First-principles data

BiNbTe2 [P-3m1] by MACE-MPA-0 (machine-learned potential) => volume of the unit cell 106.9 Å³, number of formula units Z 1
AgBr$_4$Cu$_3$ [P-43m] by CHGNet 0.3.0+D3(BJ) (machine-learned potential) (remark: doubtful: the cell may not be fully relaxed) => volume of the unit cell 189.6 Å³, number of formula units Z 1
Be$_2$Cl$_8$CsNp [R-3] by r2SCAN+rVV10 => unit cell volume (hexagonal axes, 36 atoms) 933.1 Å³, volume per atom 25.92 Å³
CoGeMn [P6$_3$/mmc] by MACE-MPA-0 (machine-learned potential) => unit-cell volume (6 atoms) 75.58 Å³, volume per atom 12.60 Å³
NaMg2InSe2S2 [Fmm2] by vdW-DF3-opt2 => unit cell volume (Z = 4) 843.4 Å³
As$_2$In$_4$PSb [I-42m] by r2SCAN => unit-cell volume 468.9 Å³, number of formula units Z 2
AgCu$_2$Ni$_2$Pd [Cmmm] by PBEsol => unit-cell volume 175.4 Å³, number of atoms in the cell 12, volume per atom 14.62 Å³
zinc-blende GaAs [F-43m] by GFN1-xTB (tight binding) => volume of the conventional unit cell 192.8 Å³, number of formula units Z 4
CoTc3 [Pm-3m] by PBE => cell volume 53.51 Å³, number of atoms in the cell 4, volume per atom 13.38 Å³
Al$_3$GaInN$_5$ [Imm2] by PBEsol => volume of the unit cell (20 atoms) 189.1 Å³, volume per atom 9.455 Å³
Ca3GeO [Imma] by PET-OMat-S+D3(BJ) (machine-learned potential) => cell volume V 409.6 Å³, number of atoms in the cell 20
BMo [I4$_1$/amd] by PBE => unit cell volume (Z = 8) 166.4 Å³
O$_6$RuSb$_2$Ti [C2/m] by r2SCAN => conventional cell volume 256.6 Å³, number of formula units Z 2
Ti$_3$WZr$_2$ [R-3m] by rev-vdW-DF2 => volume of the unit cell (hexagonal axes, 18 atoms) 334.2 Å³
Zn3SnHg2S6 [P1] by MACE-MPA-0 (machine-learned potential) => unit-cell volume (12 atoms) 290.9 Å³, volume per atom 24.24 Å³
half-Heusler GeInLi by OFR2 => volume of the unit cell 247.1 Å³, number of atoms in the cell 12
KP [P2$_1$2$_1$2$_1$] by PBEsol => unit cell volume (Z = 8) 436.5 Å³
AlCd$_2$InO$_5$ [P6$_3$/mmc] by r2SCAN+D4 => unit cell volume (18 atoms) 233.8 Å³
OSn [R-3] by r2SCAN => unit cell volume (hexagonal axes) 782.6 Å³, number of atoms in the cell 36, volume per atom 21.74 Å³
Gd$_2$PdRu [P4/mmm] by r2SCAN => unit cell volume 167.5 Å³, number of atoms in the cell 8
Ni3C [R-3c] by HSE06 => volume of the conventional unit cell (hexagonal axes, 24 atoms) 228.7 Å³
ordered Ge$_{0.5}$Si$_{0.5}$C [P3m1] by PBE => unit cell volume 90.64 Å³, number of atoms in the cell 8
InSe$_2$ [P2$_1$/c] by r2SCAN+rVV10 => unit-cell volume (12 atoms) 310.2 Å³
BaCu$_3$In [I4mm] by HSE06 => unit cell volume 222.7 Å³, number of formula units Z 2
CuO$_6$V$_2$ [P-1] by PBE => unit cell volume 122.6 Å³, number of atoms in the cell 9
BaMgNa$_2$ [Fm-3m] by PBEsol => volume of the unit cell 581.8 Å³, number of atoms in the cell 16
Au2PdIn3Sn6 [Cm] by PBE => cell volume (Z = 2) 640.9 Å³
NbPtSe$_6$Sn$_2$Te$_2$ [P-1] by r2SCAN+D3(BJ) => unit cell volume 316.3 Å³, number of formula units Z 1
half-Heusler AsLiZn [F-43m] by PET-OMAD-S+D3(BJ) (machine-learned potential) => cell volume V (12 atoms) 193.5 Å³
ZrTiTe4 [P2/m] by vdW-DF3-opt2 => cell volume V 167.5 Å³, number of formula units Z 1
HgBr [Fm-3m] by rev-vdW-DF2 => unit-cell volume (8 atoms) 232.9 Å³
Hf4GeC2S [P-6m2] by r2SCAN+rVV10 => volume of the unit cell (Z = 1) 121.6 Å³